Computed values

When Pb$_{3}$FeS$_{4}$ (space group Cmmm) is calculated with DFT-PBEsol, the cell volume V is 362.0 Å³ and the number of atoms in the cell is 16.
When SiSSe (space group P3m1) is calculated with PBE+D3(BJ), the cell volume V (3 atoms) is 57.78 Å³.